compound, symmetry, theory, remark, result
Zn5Au6Hf, P2/m, r²SCAN, -, "free-carrier plasma frequency 5.48 eV; r.m.s. Fermi speed 8.54 ×10⁵ m/s; ρλ 14.7 ×10⁻¹⁶ Ω m²; ħω_p,min 4.29 eV; ħω_p (max) 6.03 eV; ρ0λ along the best axis 12.0 ×10⁻¹⁶ Ω m²"
amorphous Hf89Ta11 oxide, -, r2SCAN+rVV10, a learned potential made the glass; this method failed its lab check; its conductivities tend to be low, Allen-Feldman thermal conductivity at 600 K 1.00 W/m-K